{"compound": "Au₄O₃", "space_group": "#141", "method": "MACE-MPA-0 (machine-learned potential)", "minimum optical phonon frequency ω_min at the Γ point (imaginary modes negative) [1/cm]": 34.61}
{"compound": "CuYSrTe₃", "space_group": "#63", "system": "holes", "method": "HSE06 with spin–orbit coupling", "Seebeck coefficient S at T = 900 K and doping concentration 1e+18 cm⁻³ [μV K⁻¹]": 558, "Seebeck coefficient S at T = 900 K and doping concentration 1e+19 cm⁻³ [μV K⁻¹]": 382, "Seebeck coefficient S at T = 900 K and doping concentration 1e+20 cm⁻³ [μV K⁻¹]": 204, "Seebeck coefficient S at T = 900 K and doping concentration 1e+21 cm⁻³ [μV K⁻¹]": 64}